Simulation summary

compound  symmetry  theory  remark  result
monolayer BiOBr/TiS2 interface  -  r2SCAN+rVV10 with HSE06 band edges  this method failed a lab check: a barrier's change between two contacts, against spectra  barrier height ΦBp 2.062 eV
SbP3O9  C222_1  r²SCAN  -  c-axis electron effective mass 0.67 m0; conduction-band effective mass along a 2.1 m0; me* along b 3.0 m0
GaAl3As4  P-43m  r²SCAN  -  net magnetic moment μ 0.00 μ_B/atom
Ag2AsTeS4  P1  r2SCAN+rVV10  -  real relative permittivity (n² − k²) at 633 nm 7.4; imaginary permittivity ε″ at 633 nm 3.8